Simulation summary

trigonal Pb₂GeBr₆ (P31m) by r²SCAN+rVV10 => total magnetic moment per formula unit 0.00 μB
tetragonal LaInSn₂ (P4/mmm) by r²SCAN => total magnetic moment per formula unit 0.00 μB
orthorhombic BaMgTe₂ (Pnma) by r²SCAN => total magnetic moment per formula unit 0.00 μB
monoclinic lithium tantalate (LiTaO₃) (P2₁/c) by r²SCAN => total magnetic moment per formula unit 0.00 μB
tetragonal Cs₂Ba₄NiZn₄Si₂₉ (I-4) by r²SCAN => total magnetic moment per formula unit 0.00 μB
tetragonal lutetium nickel borocarbide (LuNi₂B₂C) (I4/mmm) by rVV10 => total magnetic moment per formula unit 0.00 μB
orthorhombic Fe₃Co₃Ga₂ (Amm2) by r²SCAN => total magnetic moment per formula unit 13.96 μB
monoclinic Be₅Ge₃Si₂N₁₀ (Pm) by PBE => total magnetic moment per formula unit 0.00 μB
orthorhombic Y₇B (Pmma) by r²SCAN (remark: the magnetic order is undecided) => total magnetic moment per formula unit 4.44 μB
tetragonal Fe₂PdPt₄Cu (P4mm) by r²SCAN => total magnetic moment per formula unit 7.72 μB
hexagonal Nb₁₂N₁₃ (P6₃/m) by r²SCAN (remark: the magnetic order is undecided) => total magnetic moment per formula unit 0.82 μB
half-Heusler MgAuSn by PBEsol => total magnetic moment per formula unit 0.00 μB
hexagonal Ba₃WV₂O₉ (P6₃/mmc) by PBE+U => total magnetic moment per formula unit 0.00 μB
trigonal Sc₄C (P-3m1) by r²SCAN (remark: the magnetic order is undecided) => total magnetic moment per formula unit 1.39 μB
Ag3CuZn4Ge2Si2Te12 (P1) by r²SCAN => total magnetic moment per formula unit 0.00 μB
orthorhombic Ag₂TeI₆ (Fdd2) by r²SCAN => total magnetic moment per formula unit 0.00 μB
orthorhombic Cr₂PtAu (Cmmm) by PBE => total magnetic moment per formula unit 0.00 μB
monoclinic Ba₂FeAs₂O₆ (C2/m) by r²SCAN+U => total magnetic moment per formula unit 4.00 μB
orthorhombic tellurium tetrafluoride (TeF₄) (P2₁2₁2₁) by r²SCAN+rVV10 => total magnetic moment per formula unit 0.00 μB
monoclinic cadmium sulfite (CdSO₃) (P2₁/c) by r²SCAN => total magnetic moment per formula unit 0.00 μB
LiNiTiO4 (C2/c) by PBE+U (remark: other calculations of this phase find no net moment) => total magnetic moment per formula unit 1.00 μB
monoclinic MoW₂Mn₆Pt₃ (C2/m) by PBEsol (remark: another spin order may be lower) => total magnetic moment per formula unit 5.43 μB
monoclinic Sc₃Zr₁₅In₂ (Pm) by r²SCAN => total magnetic moment per formula unit 1.36 μB
HfNi6Al6 (Immm) by r²SCAN => total magnetic moment per formula unit 0.76 μB
Ag3GeS4 (I-42m) by r²SCAN+rVV10 => total magnetic moment per formula unit 0.00 μB
tetragonal Ba₂FeP₂F (P-4m2) by r²SCAN => total magnetic moment per formula unit 0.00 μB
orthorhombic gold dioxide (AuO₂) (Pnma) by r²SCAN+rVV10 => total magnetic moment per formula unit 0.00 μB
orthorhombic Ba₄AlSbO₈ (Cmmm) by r²SCAN => total magnetic moment per formula unit 0.00 μB
orthorhombic Ti₅Ge₂Si₂ (Cmce) by r²SCAN => total magnetic moment per formula unit 0.87 μB
FeCoSi (Pnma) by PBEsol+SOC => total magnetic moment per formula unit 1.80 μB
trigonal CuSbTeSe (P3m1) by r²SCAN+rVV10 => total magnetic moment per formula unit 0.00 μB
hexagonal KZr₅N₆ (P-6m2) by r²SCAN => total magnetic moment per formula unit 0.00 μB